Simulation summary

Q: What does DFT (r2SCAN) give for CaMg4Au [Pmma]?
A: The ΔH_f is -0.34 eV atom⁻¹.

Task: estimate the DFT (r2SCAN) result for Sc₆CoRu₅ [Immm].
Answer: ΔH_f -0.52 eV atom⁻¹

Q: What does hybrid DFT (HSE06) give for Hf₂Al₃ [Fdd2] (remark: doubtful: it includes the strain energy of another functional's geometry)?
A: The ΔH_f is -0.49 eV atom⁻¹.

Q: What does r2SCAN+rVV10 give for PbBi2Po2S2 [R-3m]?
A: The ΔH_f is -0.38 eV atom⁻¹.

Q: What does DFT-PBEsol give for Cr₆CSe₂ [C2/m]?
A: The ΔH_f is -0.02 eV atom⁻¹.

Q: What does DFT (r2SCAN) give for Mg₃CdS₄ [P4̄3m]?
A: The ΔH_f is -1.44 eV atom⁻¹.

Task: estimate the r2SCAN+rVV10 result for GeSb₂Te [P6₃mc].
Answer: ΔH_f -0.02 eV atom⁻¹

Q: What does DFT (LDA) give for W5Si3-type pentavanadium trisilicide?
A: The ΔH_f is -0.63 eV atom⁻¹.
Experiment gives V5Si3 (I4/mcm) a formation enthalpy of -462.6 kJ/mol (tetragonal).

Task: estimate the r2SCAN+U result for SrCrAmNbO₆ [F4̄3m].
Answer: ΔH_f -3.05 eV atom⁻¹

Q: What does DFT (r2SCAN) give for CsPt₂Sn [Pmmn]?
A: The ΔH_f is -0.41 eV atom⁻¹.

Task: estimate the optB88-vdW result for HoPt2 [Fd-3m].
Answer: ΔH_f -1.14 eV atom⁻¹

Q: What does r2SCAN+SOC give for Rb₃TlCl₄ [I4/mmm]?
A: The ΔH_f is -1.94 eV atom⁻¹.

Q: What does r2SCAN+rVV10 give for Cd₂PCl₂ [P2₁/c]?
A: The ΔH_f is -0.93 eV atom⁻¹.

Task: estimate the PET-OMAD-S (machine-learned potential) result for In₁₀PN [P2/m].
Answer: ΔH_f 0.11 eV atom⁻¹

Task: estimate the r2SCAN+rVV10 result for Hg3SeF4 [Cc].
Answer: ΔH_f -1.32 eV atom⁻¹

Q: What does WC give for CsRbHfF₄Br₂ [P2/m] ((2+2) SL) (remark: doubtful: it includes the strain energy of another functional's geometry)?
A: The ΔH_f is -3.04 eV atom⁻¹.